Mg3Ag4In (space group P4/mmm) | r²SCAN | unit cell volume 146.9 Å³ | number of formula units Z 1
Pd5InAl2 (space group I4/mmm) | r²SCAN | unit cell volume 241.1 Å³ | number of atoms in the cell 16 | volume per atom 15.07 Å³
ordered Cd0.5Hg0.5I2 (space group P-4m2) | PBE+D3(BJ) | unit cell volume (6 atoms) 241.5 Å³
LaHfBiO6 (space group P312) | SCAN | unit cell volume (Z = 1) 135.3 Å³ | volume per atom 15.03 Å³
NaV6Cu2O12 (space group P-3) | PBE+U | unit cell volume 235.6 Å³ | number of atoms in the cell 21 | volume per atom 11.22 Å³
Ti4W5 (space group P-3m1) | PET-OMAD-S (machine-learned potential) | unit cell volume (9 atoms) 140.4 Å³
Nb4N5 (space group I4/m) | PBE | unit cell volume (18 atoms) 203.8 Å³
ordered CaCdSi0.25Ge0.75 (space group I4mm) | HSE06 | unit cell volume 573.3 Å³ | number of atoms in the cell 24
Co2AlSi (space group P4/mmm) | PBEsol | unit cell volume 43.43 Å³ | number of formula units Z 1
Ga5N2As3 (space group C2) | r²SCAN | unit cell volume 350.8 Å³ | number of formula units Z 2 | volume per atom 17.54 Å³
CaCu2S2 (space group P-3m1) | PBEsol | unit cell volume 83.36 Å³ | number of atoms in the cell 5 | volume per atom 16.67 Å³
Li3Sn (space group Fm-3m) | r²SCAN | unit cell volume (16 atoms) 283.2 Å³
NbIr3 (space group Pm-3m) | PBE | unit cell volume 60.33 Å³ | number of atoms in the cell 4 | volume per atom 15.08 Å³
Ba4AsBrCl4 (space group Cm) | HSE06 | unit cell volume (20 atoms) 752.0 Å³
Mg3Nb2O8 (space group C2/m) | PBEsol | unit cell volume (Z = 2) 306.7 Å³ | volume per atom 11.80 Å³
TiMnCoGe (space group F-43m) | r²SCAN+rVV10 | unit cell volume 190.4 Å³ | number of atoms in the cell 16
SmScO3 (space group Pnma) | HSE06+D3 | unit cell volume (20 atoms) 246.2 Å³ | volume per atom 12.31 Å³
CaGa6As6 (space group R-3m) | r²SCAN | unit cell volume (hexagonal axes) 894.7 Å³ | number of formula units Z 3
RbBiOTe (space group R3m) | MACE-MPA-0 (machine-learned potential) | unit cell volume (hexagonal axes, Z = 3) 331.4 Å³
Rb2Hg7 (space group P-3m1) | optB86b-vdW | unit cell volume 278.0 Å³ | number of atoms in the cell 9
Al6P5As (space group Pmm2) | LDA | unit cell volume 244.5 Å³ | number of formula units Z 1
CaZrO3 (space group R-3) | HSE06 | unit cell volume (hexagonal axes) 409.2 Å³ | number of formula units Z 6
BeZn3Te4 (space group P-43m) | r²SCAN0 | unit cell volume 214.2 Å³ | number of atoms in the cell 8
BiRuO3 (space group R3c) | SevenNet-l3i5 (machine-learned potential) | unit cell volume (hexagonal axes) 384.2 Å³ | number of atoms in the cell 30
α-GaN | SevenNet-0 (machine-learned potential) | unit cell volume (Z = 2) 46.99 Å³
Cs3PaF8 (space group C2/c) | r²SCAN | unit cell volume 1076 Å³ | number of formula units Z 4
Sc5In4Ga (space group P4/mmm) | PBEsol | unit cell volume 209.1 Å³ | number of formula units Z 1
ZrHgS2 (space group R-3m) | r²SCAN | unit cell volume (hexagonal axes, Z = 3) 312.2 Å³ | volume per atom 26.02 Å³
La2CoPdC (space group P4/mmm) | r²SCAN | unit cell volume 102.8 Å³ | number of formula units Z 1
LiBTe2 (space group R3m) | PBE | unit cell volume (hexagonal axes, 12 atoms) 285.3 Å³ | volume per atom 23.78 Å³
Ir2Rh (space group Immm) | r²SCAN | unit cell volume (6 atoms) 84.13 Å³
LaYRhPd (space group F-43m) | r²SCAN | unit cell volume 356.2 Å³ | number of formula units Z 4 | volume per atom 22.26 Å³